Simulation summary

formula	symmetry	theory	result	observed
Zn2PdF6	P-31m, #162	r²SCAN	S_vib at 50 K 16.2 J/(mol K); S_vib at 100 K 61.2 J/(mol K); S_vib at 200 K 153.9 J/(mol K); S_vib at 298 K 226.8 J/(mol K); S_vib at 600 K 372.6 J/(mol K); S_vib at 1000 K 484.2 J/(mol K)	-
Tl(IO3)3	R-3	r2SCAN+rVV10	S_vib at 50 K 47 J/(mol K); S_vib at 100 K 117 J/(mol K); S_vib at 200 K 237 J/(mol K); S_vib at 298 K 330 J/(mol K); S_vib at 600 K 525 J/(mol K); S_vib at 1000 K 682 J/(mol K)	-
TiCuSi	Pnma	r²SCAN	S_vib at 50 K 3.3 J/(mol K); S_vib at 100 K 17.1 J/(mol K); S_vib at 200 K 48.6 J/(mol K); S_vib at 298 K 73.5 J/(mol K); S_vib at 600 K 122.1 J/(mol K); S_vib at 1000 K 159.6 J/(mol K)	-
AgCSO3F3	R-3	r2SCAN+rVV10	S_vib at 50 K 49.5 J/(mol K); S_vib at 100 K 99.0 J/(mol K); S_vib at 200 K 171.0 J/(mol K); S_vib at 298 K 225.9 J/(mol K); S_vib at 600 K 345.6 J/(mol K); S_vib at 1000 K 449.1 J/(mol K)	-
PrCu2Si2	I4/mmm, #139	r²SCAN	S_vib at 50 K 11.5 J/(mol K); S_vib at 100 K 45.0 J/(mol K); S_vib at 200 K 105.0 J/(mol K); S_vib at 298 K 148.5 J/(mol K); S_vib at 600 K 231.5 J/(mol K); S_vib at 1000 K 294.5 J/(mol K)	-
YHfSbO6	P-31c, #163	r²SCAN	S_vib at 50 K 11.7 J/(mol K); S_vib at 100 K 43.2 J/(mol K); S_vib at 200 K 112.5 J/(mol K); S_vib at 298 K 172.8 J/(mol K); S_vib at 600 K 306.9 J/(mol K); S_vib at 1000 K 416.7 J/(mol K)	-
FrSbBrF3	P-1, #2	r²SCAN	S_vib at 50 K 59.4 J/(mol K); S_vib at 100 K 118.2 J/(mol K); S_vib at 200 K 196.8 J/(mol K); S_vib at 298 K 249.0 J/(mol K); S_vib at 600 K 348.6 J/(mol K); S_vib at 1000 K 423.6 J/(mol K)	-
double perovskite Sr2HoSbO6	-	r²SCAN	S_vib at 50 K 17 J/(mol K); S_vib at 100 K 65 J/(mol K); S_vib at 200 K 158 J/(mol K); S_vib at 298 K 232 J/(mol K); S_vib at 600 K 386 J/(mol K); S_vib at 1000 K 509 J/(mol K)	-
LaRhIrO6	P-31c, #163	r²SCAN	S_vib at 50 K 18.0 J/(mol K); S_vib at 100 K 53.1 J/(mol K); S_vib at 200 K 124.2 J/(mol K); S_vib at 298 K 186.3 J/(mol K); S_vib at 600 K 321.3 J/(mol K); S_vib at 1000 K 431.1 J/(mol K)	-
Nd2Fe2O3Se2	I4/mmm	r²SCAN	S_vib at 50 K 27.9 J/(mol K); S_vib at 100 K 90.0 J/(mol K); S_vib at 200 K 193.5 J/(mol K); S_vib at 298 K 269.1 J/(mol K); S_vib at 600 K 415.8 J/(mol K); S_vib at 1000 K 527.4 J/(mol K)	-
ordered Ba0.5Sr0.5F2	I4_1/amd, #141	r²SCAN	S_vib at 50 K 6.9 J/(mol K); S_vib at 100 K 26.1 J/(mol K); S_vib at 200 K 62.4 J/(mol K); S_vib at 298 K 88.8 J/(mol K); S_vib at 600 K 138.9 J/(mol K); S_vib at 1000 K 176.7 J/(mol K)	-
ordered Ba0.25Sr0.75S	P4/mmm, #123	r2SCAN+rVV10	S_vib at 50 K 7.4 J/(mol K); S_vib at 100 K 24.6 J/(mol K); S_vib at 200 K 52.2 J/(mol K); S_vib at 298 K 70.6 J/(mol K); S_vib at 600 K 104.6 J/(mol K); S_vib at 1000 K 129.8 J/(mol K)	-
HgAl2S4	I-4, #82	r²SCAN	S_vib at 50 K 29.4 J/(mol K); S_vib at 100 K 70.7 J/(mol K); S_vib at 200 K 144.2 J/(mol K); S_vib at 298 K 200.2 J/(mol K); S_vib at 600 K 312.9 J/(mol K); S_vib at 1000 K 399.7 J/(mol K)	-
LiO3	Imm2, #44	r²SCAN	S_vib at 100 K 20.0 J/(mol K); S_vib at 200 K 54.0 J/(mol K); S_vib at 298 K 81.2 J/(mol K); S_vib at 600 K 138.8 J/(mol K); S_vib at 1000 K 186.4 J/(mol K)	-
Ba3Mn2HfO9	P6_3/mmc, #194	r2SCAN+U	S_vib at 50 K 24 J/(mol K); S_vib at 100 K 86 J/(mol K); S_vib at 200 K 216 J/(mol K); S_vib at 298 K 324 J/(mol K); S_vib at 600 K 554 J/(mol K); S_vib at 1000 K 738 J/(mol K)	-
delta-AuSn	P63/mmc	r²SCAN	S_vib at 50 K 22.0 J/(mol K); S_vib at 100 K 48.0 J/(mol K); S_vib at 200 K 79.8 J/(mol K); S_vib at 298 K 99.2 J/(mol K); S_vib at 600 K 133.8 J/(mol K); S_vib at 1000 K 159.2 J/(mol K)	standard entropy = 23.45 cal/(mol K) (298 K)
Ca3V2Si3O12	P-1, #2	r2SCAN+U	S_vib at 50 K 8 J/(mol K); S_vib at 100 K 46 J/(mol K); S_vib at 200 K 170 J/(mol K); S_vib at 298 K 290 J/(mol K); S_vib at 600 K 570 J/(mol K); S_vib at 1000 K 808 J/(mol K)	-
Sr2In2O5	C2/m, #12	r²SCAN	S_vib at 50 K 15.3 J/(mol K); S_vib at 100 K 58.5 J/(mol K); S_vib at 200 K 146.7 J/(mol K); S_vib at 298 K 217.8 J/(mol K); S_vib at 600 K 360.0 J/(mol K); S_vib at 1000 K 471.6 J/(mol K)	-
ordered Ge0.125Si0.875	P-43m, #215	r²SCAN	S_vib at 50 K 1.0 J/(mol K); S_vib at 100 K 4.5 J/(mol K); S_vib at 200 K 12.9 J/(mol K); S_vib at 298 K 20.2 J/(mol K); S_vib at 600 K 35.6 J/(mol K); S_vib at 1000 K 47.9 J/(mol K)	-
Ta2Co	I4/mcm, #140	r²SCAN	S_vib at 50 K 10.2 J/(mol K); S_vib at 100 K 35.4 J/(mol K); S_vib at 200 K 76.5 J/(mol K); S_vib at 298 K 103.8 J/(mol K); S_vib at 600 K 154.8 J/(mol K); S_vib at 1000 K 192.6 J/(mol K)	-
Al2TeSe4	I4/m, #87	r2SCAN+rVV10	S_vib at 50 K 32.9 J/(mol K); S_vib at 100 K 89.6 J/(mol K); S_vib at 200 K 179.2 J/(mol K); S_vib at 298 K 240.8 J/(mol K); S_vib at 600 K 357.0 J/(mol K); S_vib at 1000 K 445.2 J/(mol K)	-
Ca3MgTe4	P4/mmm, #123	r2SCAN+rVV10	S_vib at 50 K 51.2 J/(mol K); S_vib at 100 K 136.0 J/(mol K); S_vib at 200 K 254.4 J/(mol K); S_vib at 298 K 329.6 J/(mol K); S_vib at 600 K 466.4 J/(mol K); S_vib at 1000 K 568.0 J/(mol K)	-
SrMoO3	P2_1/m, #11	r2SCAN+U	S_vib at 50 K 7.5 J/(mol K); S_vib at 100 K 29.0 J/(mol K); S_vib at 200 K 74.0 J/(mol K); S_vib at 298 K 110.5 J/(mol K); S_vib at 600 K 188.0 J/(mol K); S_vib at 1000 K 249.0 J/(mol K)	SrMoO3 (Pm-3m): standard entropy = 30.7 cal/(mol K) (298 K)
Ag2MgCr2O8	Amm2, #38	r²SCAN	S_vib at 50 K 47 J/(mol K); S_vib at 100 K 117 J/(mol K); S_vib at 200 K 234 J/(mol K); S_vib at 298 K 324 J/(mol K); S_vib at 600 K 515 J/(mol K); S_vib at 1000 K 671 J/(mol K)	-